a-O63.64Zr18.18Al18.18, hydrogen at an interstitial site (H(i)), mean over sites, Fermi level at the valence band's top, against H2 molecules / HSE06 (remark: this method failed its lab check; a learned potential made the glass) / formation energy (charge +1) -3.15 eV / formation energy (charge -1) 4.29 eV